First-principles data

Within r2SCAN, Li2Ni3H4 (I4/mmm) is found to have a volume of the unit cell of 123.3 Å³, a number of atoms in the cell of 18 and a volume per atom of 6.850 Å³.